- Be4ZrTi (Immm), +1% biaxial strain in the (001) plane: HSE06 hybrid DFT lowest optical phonon frequency at Γ (imaginary shown as negative) 103.0 cm-1